HSE06 hybrid DFT predicts that NASICON-type AgTi2(PO4)3 has a volume of the conventional unit cell (hexagonal axes, 108 atoms) of 1391 Å³. HSE06+D3 gives Li3RhH4 (Cmcm) a volume of the conventional unit cell (Z = 4) of 266.2 Å³ and a volume per atom of 8.320 Å³.